At the DFT-r2SCAN level, VCoAs (space group P4/nmm) shows a unit cell volume (Z = 2) of 78.12 Å³.

According to DFT-r2SCAN, KSr15MgAl7Nb8O48 (space group R3m) has a unit cell volume (hexagonal axes) of 2863 Å³ and a number of formula units Z of 3.

At the r2SCAN+rVV10 level, the strontium gold scandium telluride SrAuScTe3 (space group No. 62) shows a unit cell volume (Z = 4) of 687.6 Å³.

According to DFT-r2SCAN, the Na-Ba-Au compound NaBaAu4 (space group No. 216) has a unit cell volume of 541.7 Å³ and a number of atoms in the cell of 24.

According to PBE+D3(BJ), NbSnSe4 (space group P2/m) has a unit cell volume (Z = 1) of 142.9 Å³.

According to SG4, the Mg-Hf-Zr compound Mg3Hf4Zr2 (space group No. 2) has a unit cell volume of 201.0 Å³ and a number of formula units Z of 1.

At the DFT-PBEsol level, Sr6As3P (space group No. 8) shows a unit cell volume of 623.1 Å³ and a number of atoms in the cell of 20.

According to SevenNet-0 (machine-learned potential), Hf4C3O (space group No. 166) has a unit cell volume (hexagonal axes, 24 atoms) of 296.5 Å³.